With r2SCAN meta-GGA, we obtain for a film of BiMg on amorphous HfO₂ (remark: a learned potential made the glass) a vacuum work function of the electrode cleaved from the insulator of 3.555 eV and an unrelaxed work of separation of 1.777 J/m^2.

Calculations on a film of crystalline NbN on amorphous HfO₂, with 2 interfacial O atoms per nm² with r2SCAN meta-GGA (remark: a learned potential made the glass) yield a vacuum work function of the electrode cleaved from the insulator of 5.038 eV and an unrelaxed work of separation of 3.938 J/m^2.

Calculations on a film of crystalline AuMo on amorphous HfO₂, with 2 interfacial O atoms per nm² with r2SCAN meta-GGA (remark: a learned potential made the glass) yield a vacuum work function of the electrode cleaved from the insulator of 5.105 eV and an unrelaxed work of separation of 2.278 J/m^2.

With r2SCAN meta-GGA, we obtain for a film of largely disordered AgAl on amorphous Al₂O₃, with 4.5 interfacial O atoms per nm² (remark: a learned potential made the glass) a vacuum work function of the electrode cleaved from the insulator of 4.745 eV.

With r2SCAN meta-GGA, we obtain for AlZr on amorphous ZrO2 (remark: a learned potential made the glass) a vacuum work function of the electrode cleaved from the insulator of 3.65 eV and an unrelaxed work of separation of 3.17 J/m^2.

Calculations on a film of Au₃Mg on amorphous HfO₂ with r2SCAN meta-GGA (remark: a learned potential made the glass) yield a vacuum work function of the electrode cleaved from the insulator of 3.74 eV and an unrelaxed work of separation of 1.64 J/m^2.